With r2SCAN, we obtain for cubic Nb6RhGa [Pm-3] a total spin moment of 0.00 μB/formula unit.
With r2SCAN, we obtain for Sc15VRu8Pt8 [F-43m] (remark: the magnetic order is undecided) a total spin moment of 0.00 μB/formula unit.
Calculations on trigonal CsCuIrCl6 [P312] with HSE06 (remark: another spin order may be lower) yield a total spin moment of 1.00 μB/formula unit.
Calculations on tetragonal Na2Mn2OS2 [I4/mmm] with r2SCAN yield a total spin moment of 0.00 μB/formula unit.
Calculations on trigonal TlMgPuCl6 [P-31c] with r2SCAN+rVV10 yield a total spin moment of 5.00 μB/formula unit.
Calculations on trigonal SrNiTeO6 [P312] with r2SCAN+U yield a total spin moment of 0.00 μB/formula unit.
With r2SCAN+rVV10, we obtain for Fr4CrPo4 [I-42m] a total spin moment of 0.00 μB/formula unit.
Calculations on orthorhombic HfAsN3 [Pmn2_1] with r2SCAN yield a total spin moment of 0.00 μB/formula unit.